Simulation summary

We ran r2SCAN+rVV10 on amorphous Al70Mg24La6 oxide (remark: a learned potential made the glass) and found that its Cahill-Pohl lower limit to the thermal conductivity at room temperature is 1.3 W/(m K), its Cahill–Pohl κ_min(T → ∞) is 1.7 W/(m K), its compressional wave velocity is 7.44 km s⁻¹ and its transverse speed of sound is 4.08 km s⁻¹. We ran r2SCAN+rVV10 on triclinic C20H12ClNO4S (P-1) and found that its convex hull distance ΔE_hull is 271 meV/atom, its cohesive energy (E_coh) is 5.37 eV per atom and its density ρ is 1.64 g/cm^3.